DFT results

Calculations on D022 TaNi3 (space group I4/mmm) with LDA yield a ΔHf of -0.40 eV atom⁻¹.

With r²SCAN+rVV10, we obtain for CsBiGeI₆ (space group P312, no. 149) a ΔHf of -0.69 eV atom⁻¹.